- Sr2MnSi2O7 [P-421m], (100) surface, ending in O over Sr, from the bulk band edges: hybrid DFT (HSE06) conduction band minimum below the vacuum level 1.94 eV
- La2LuScO6 [P-6m2], (11-20) face, 5.6-Å-thick slab: HISS conduction band minimum below the vacuum level 1.21 eV
- MnOF [C2/m], (100) surface, ending in F over Mn2O2, from the bulk band edges: r2SCAN+U conduction band minimum below the vacuum level 6.03 eV
- calcium metavanadate [C2/m], (010) face, terminated by CaV2O6 over CaV2O6, from the bulk band edges: DFT (r2SCAN) conduction band minimum below the vacuum level 4.40 eV
- ordered Sc0.5Al0.5N [Pmc21], (100) face, terminated by ScN over AlN, from the bulk band edges: hybrid DFT (HSE06) conduction band minimum below the vacuum level -0.46 eV
- BaCrF5 [P212121], (001) surface, ending in 2 F over BaF, from the bulk band edges: hybrid DFT (HSE06) conduction band minimum below the vacuum level 1.40 eV
- BiAlO3 [Pnma], (100) face, 10.8-Å-thick slab: hybrid DFT (HSE06) conduction band minimum below the vacuum level 2.68 eV
- Cs3(B12H12)Br [R-3m], (01-12) face, terminated by a half-occupied layer of Cs over 2 H, from the bulk band edges: DFT (r2SCAN) conduction band minimum below the vacuum level 0.23 eV